{"formula": "Cu2CoSiO5", "sg": "C2/m", "case": "(11-1) surface, ending in half a plane of Cu over Cu and O, from the bulk band edges", "xc": "r2SCAN+U", "VBM depth below vacuum [eV]": 5.91}
{"formula": "ZrSeHI", "case": "2D form, bilayer, parallel stacking, Se over Zr", "xc": "HSE06+D3", "remark": "doubtful", "VBM depth below vacuum [eV]": 3.26}